[PBEsol] NaGaSe2 in P-3m1: unit cell volume = 85.47 Å³, number of formula units Z = 1
[r2SCAN] ThRu2Si2 in I4/mmm: unit cell volume = 172.5 Å³, number of atoms in the cell = 10
[r2SCAN] NiPdZnAl in P4mm: unit cell volume = 51.44 Å³, number of formula units Z = 1
[r2SCAN] SrCuP in F-43m: unit cell volume (Z = 4) = 280.1 Å³